Within HSE06 hybrid DFT, Cs2PuSe2Cl2 [I4/mmm] is found to have a computed gap of one spin of 3.55 eV.

Within r2SCAN+rVV10 with HSE06 band edges, Mg_Bi in Bi₂Te₃ [C2/m] (4i site at (0.23, 0, 0.69), under the growth conditions most favorable for the defect) is found to have a formation energy with Fermi level in mid gap of 0.64 eV.

Ag₃SnP₇ [P2₁/m] was studied in r2SCAN meta-GGA, where its electron density of states mass equals 0.79 m_e, its effective density of conduction states at 300 K equals 1.8e+19 per cm³, its distance to the next conduction band equals 0.38 eV, its hole mass equals 0.66 m_e, its hole density of states mass equals 1.2 m_e and its effective density of valence states at 300 K equals 3.2e+19 per cm³.

Within HSE06 hybrid DFT, Hf₃Ni₄As₄ [I4̄2m] is found to have a computed band gap of 0.76 eV.